First-principles data

At the r2SCAN+rVV10 level, CrLaOS<sub>2</sub> (space group Pnma) shows a largest atom-resolved magnetic moment of 2.41 μ_B, a magnetic polarization J of 0.40 T and an energy by which FM order is favored over the best competing order of 1 meV per magnetic atom.
According to PBEsol, a (100) slab of Cs<sub>3</sub>BrI<sub>2</sub> (space group Cmmm) (12.6 Å thick layer) has a surface ionisation energy of 4.83 eV.
At the PBE level, InNi<sub>2</sub>Y<sub>2</sub> (space group Cmmm) shows a magnetic moment of 0.00 Bohr magnetons per atom.
At the GW (G0W0 from PBE) level, ordered Mg<sub>0.5</sub>Hg<sub>0.5</sub>S (space group P-4m2) (under uniaxial strain of -3% in the [001] direction) shows a calculated E<sub>g</sub> of 1.99 eV.
At the r2SCAN level, OsScC<sub>2</sub> (space group Cmcm) shows a largest atom-resolved magnetic moment of 0.18 μ_B, a magnetic polarization J of 0.07 T, an abs(P(E<sub>F</sub>)) of 3 % and an energy by which FM order is favored over the best competing order of 0.0 meV per magnetic atom.
At the HSE06 level, ordered Mg<sub>0.5</sub>Hg<sub>0.5</sub>O (space group P6<sub>3</sub>/mmc) shows a V/N of 13.4 A^3/atom.
At the r2SCAN with spin-orbit coupling, self-consistent level, Bi<sub>2</sub>MnMgBa (space group P-3m1) shows a magnetic anisotropy constant K (r²SCAN, self-consistent) of -1.44 MJ/m³ and an E<sub>MCA</sub> per magnetic atom (self-consistent r2SCAN+SOC) of -1.498 meV.
According to PBEsol, ordered ZnS<sub>0.5</sub>Se<sub>0.5</sub> (space group P3m1) has a V/N of 20.7 A^3/atom.